With r²SCAN, we obtain for Ca₂PdAu in #123 a V_zz(Ca) of 0.12 ×10²¹ V/m², an EFG asymmetry parameter η at the Ca site of 0.00, a size of the Ca NMR quadrupolar coupling C_Q of 0.115 MHz, a highest NQR transition frequency for Ca of 0.025 MHz, a V_zz(Pd) of 0.68 ×10²¹ V/m² and an EFG asymmetry parameter η at the Pd site of 0.00.

With r²SCAN, we obtain for ZrIrCu4 in F-43m a V_zz(Zr) of 0.00 ×10²¹ V/m², a V_zz(Ir) of 0.00 ×10²¹ V/m², a V_zz(Cu) of 0.07 ×10²¹ V/m², an EFG asymmetry parameter η at the Cu site of 0.00, a size of the Cu NMR quadrupolar coupling C_Q of 0.349 MHz and a highest NQR transition frequency for Cu of 0.174 MHz.

With r²SCAN, we obtain for NaErP4O12 in P21/c a V_zz(Na) of 0.77 ×10²¹ V/m², an EFG asymmetry parameter η at the Na site of 0.93, a size of the Na NMR quadrupolar coupling C_Q of 1.95 MHz and a highest NQR transition frequency for Na of 1.10 MHz.

Calculations on BaLaB₁₂ in #123 with r²SCAN yield a V_zz(Ba) of 0.05 ×10²¹ V/m², an EFG asymmetry parameter η at the Ba site of 0.00, a size of the Ba NMR quadrupolar coupling C_Q of 0.289 MHz and a highest NQR transition frequency for Ba of 0.145 MHz.

With r²SCAN+rVV10, we obtain for C₁₄H₁₀N₂O in #2 a V_zz(O) of -12.8 ×10²¹ V/m², an EFG asymmetry parameter η at the O site of 0.71, a size of the O NMR quadrupolar coupling C_Q of 7.95 MHz and a highest NQR transition frequency for O of 2.21 MHz.

With r²SCAN, we obtain for NiIr8 in I4/mmm a V_zz(Ni) of -0.25 ×10²¹ V/m², an EFG asymmetry parameter η at the Ni site of 0.00, a size of the Ni NMR quadrupolar coupling C_Q of 0.963 MHz and a highest NQR transition frequency for Ni of 0.482 MHz.

Calculations on C6H2N3O7Tl in P21/c with r²SCAN+rVV10 yield a V_zz(Tl) of -5.82 ×10²¹ V/m² and an EFG asymmetry parameter η at the Tl site of 0.70.

With r²SCAN, we obtain for KZrS₂F in #11 a V_zz(K) of -0.81 ×10²¹ V/m², an EFG asymmetry parameter η at the K site of 0.81, a size of the K NMR quadrupolar coupling C_Q of 1.18 MHz, a highest NQR transition frequency for K of 0.653 MHz, a V_zz(Zr) of -4.62 ×10²¹ V/m² and an EFG asymmetry parameter η at the Zr site of 0.22.

Calculations on BaAu₄In₂Al in #166 with r²SCAN yield a V_zz(Ba) of -2.87 ×10²¹ V/m², an EFG asymmetry parameter η at the Ba site of 0.00, a size of the Ba NMR quadrupolar coupling C_Q of 16.4 MHz, a highest NQR transition frequency for Ba of 8.18 MHz, a V_zz(In) of 5.40 ×10²¹ V/m² and an EFG asymmetry parameter η at the In site of 0.00.

Calculations on InAl₂SnS₆ in #15 with r²SCAN yield a V_zz(In) of -8.88 ×10²¹ V/m², an EFG asymmetry parameter η at the In site of 0.28, a size of the In NMR quadrupolar coupling C_Q of 166 MHz, a highest NQR transition frequency for In of 27.4 MHz, a V_zz(Al) of -0.54 ×10²¹ V/m² and an EFG asymmetry parameter η at the Al site of 0.91.

With r²SCAN, we obtain for Zr4V2In3C3 in C2/c a V_zz(V) of 4.27 ×10²¹ V/m², an EFG asymmetry parameter η at the V site of 0.29, a size of the V NMR quadrupolar coupling C_Q of 5.36 MHz and a highest NQR transition frequency for V of 1.14 MHz.

Calculations on CaY₂Ag₃ in #164 with r²SCAN yield a V_zz(Ca) of -0.07 ×10²¹ V/m², an EFG asymmetry parameter η at the Ca site of 0.00, a size of the Ca NMR quadrupolar coupling C_Q of 0.071 MHz and a highest NQR transition frequency for Ca of 0.015 MHz.

Calculations on Sr₄LaMg₅ in #123 with r²SCAN yield a V_zz(La) of 3.81 ×10²¹ V/m², an EFG asymmetry parameter η at the La site of 0.00, a size of the La NMR quadrupolar coupling C_Q of 19.0 MHz and a highest NQR transition frequency for La of 4.06 MHz.

Calculations on C₁₀H₁₈Cl₄CuN₄ in #2 with r²SCAN+rVV10 yield a V_zz(Cu) of -14.7 ×10²¹ V/m², an EFG asymmetry parameter η at the Cu site of 0.25, a size of the Cu NMR quadrupolar coupling C_Q of 78.3 MHz and a highest NQR transition frequency for Cu of 39.6 MHz.

Calculations on Co₂Zn in #12 with r²SCAN yield a V_zz(Zn) of -2.32 ×10²¹ V/m², an EFG asymmetry parameter η at the Zn site of 0.82, a size of the Zn NMR quadrupolar coupling C_Q of 6.85 MHz and a highest NQR transition frequency for Zn of 1.87 MHz.

With r²SCAN+rVV10, we obtain for BaSrAu₂Bi₂ in #164 a V_zz(Ba) of 0.57 ×10²¹ V/m², an EFG asymmetry parameter η at the Ba site of 0.00, a size of the Ba NMR quadrupolar coupling C_Q of 3.24 MHz, a highest NQR transition frequency for Ba of 1.62 MHz, a V_zz(Sr) of 0.39 ×10²¹ V/m² and an EFG asymmetry parameter η at the Sr site of 0.00.

With r²SCAN, we obtain for NiRuRh₂ in #47 a V_zz(Ni) of 2.85 ×10²¹ V/m², an EFG asymmetry parameter η at the Ni site of 0.56, a size of the Ni NMR quadrupolar coupling C_Q of 11.1 MHz, a highest NQR transition frequency for Ni of 5.86 MHz, a V_zz(Ru) of 1.19 ×10²¹ V/m² and an EFG asymmetry parameter η at the Ru site of 0.35.

Calculations on Ba₃AgAl₄ in #59 with r²SCAN yield a V_zz(Ag) of -15.2 ×10²¹ V/m² and an EFG asymmetry parameter η at the Ag site of 0.53.

Calculations on ZnCo₃F₈ in #21 with r²SCAN+U yield a V_zz(Zn) of -1.56 ×10²¹ V/m², an EFG asymmetry parameter η at the Zn site of 0.81, a size of the Zn NMR quadrupolar coupling C_Q of 4.60 MHz and a highest NQR transition frequency for Zn of 1.26 MHz.

Calculations on AuZn2Sn4 in R-3m with r²SCAN yield a V_zz(Zn) of -2.93 ×10²¹ V/m², an EFG asymmetry parameter η at the Zn site of 0.00, a size of the Zn NMR quadrupolar coupling C_Q of 8.64 MHz and a highest NQR transition frequency for Zn of 2.59 MHz.

Calculations on MoCr2Pd9 in P4/mmm with r²SCAN yield a V_zz(Mo) of -0.50 ×10²¹ V/m², an EFG asymmetry parameter η at the Mo site of 0.00, a size of the Mo NMR quadrupolar coupling C_Q of 0.268 MHz, a highest NQR transition frequency for Mo of 0.080 MHz, a V_zz(Cr) of -0.43 ×10²¹ V/m² and an EFG asymmetry parameter η at the Cr site of 0.00.

Calculations on Zr₄SnSbN₂ in #187 with r²SCAN yield a V_zz(Sn) of -27.5 ×10²¹ V/m², an EFG asymmetry parameter η at the Sn site of 0.00, a V_zz(Sb) of -12.0 ×10²¹ V/m², an EFG asymmetry parameter η at the Sb site of 0.00, a size of the Sb NMR quadrupolar coupling C_Q of 157 MHz and a highest NQR transition frequency for Sb of 47.2 MHz.

With r²SCAN+rVV10, we obtain for Cs₂ReBr₅Cl in #107 a V_zz(Cs) of 0.96 ×10²¹ V/m², an EFG asymmetry parameter η at the Cs site of 0.03, a size of the Cs NMR quadrupolar coupling C_Q of 0.080 MHz, a highest NQR transition frequency for Cs of 0.017 MHz, a V_zz(Re) of -3.67 ×10²¹ V/m² and an EFG asymmetry parameter η at the Re site of 0.00.

With r²SCAN, we obtain for MgPtGa6 in C2/m a V_zz(Mg) of 2.48 ×10²¹ V/m², an EFG asymmetry parameter η at the Mg site of 0.96, a size of the Mg NMR quadrupolar coupling C_Q of 11.9 MHz and a highest NQR transition frequency for Mg of 3.18 MHz.